formula & symmetry & theory & net magnetic moment [μB per formula unit] \\
\hline
AuCd$_2$ & Fm$\bar{3}$m & r²SCAN & 0.00 \\